DFT results

Crystal	Symmetry	Functional	Iron 3d occupation number per atom	DOS-weighted average of E − E_F over occupied Fe 3d states [eV]	Carbon 2p occupation number per atom	DOS-weighted average of E − E_F over occupied C 2p states [eV]	Oxygen 2p occupation number per atom	DOS-weighted average of E − E_F over occupied O 2p states [eV]
NaFe3(CO3)4	R32	r2SCAN+U	6.0	-4.94	1.4	-7.88	4.9	-5.07